First-principles data

wurtz-stannite MgCu2SiSe4; r²SCAN; net magnetization 0.00 Bohr magnetons per atom
CrFe2Pd9 (P4/mmm); r²SCAN; net magnetization 0.46 Bohr magnetons per atom